Simulation summary

Crystal	Space group	Method	Result
NaHg2GaTe4	I-42m, No. 121	HSE06	unit cell volume (16 atoms) 558.0 Å³; volume per atom 34.88 Å³
PtCu15	P-6m2, No. 187	PBEsol	unit cell volume (Z = 1) 185.9 Å³